LiSr₂PuO₆ [P2₁/c] by r2SCAN -> computed band gap 2.15 eV
Mn₄GaSiC₂ [P6̄m2] by r2SCAN -> computed band gap 0.00 eV